Simulation summary

Task: estimate the r²SCAN+D3(BJ) result for C5H4N2Se2 (No. 11) (biaxial ε∥ = +1%, (010) plane).
Answer: longest H–X distance (X = first-shell neighbor) 1.085 Å and out-of-plane strain normal to (010) -0.368 %

Task: estimate the r²SCAN+D3(BJ) result for C16H4Cl4N4 (No. 2) (biaxial ε∥ = +0.5%, (010) plane).
Answer: longest H–X distance (X = first-shell neighbor) 1.083 Å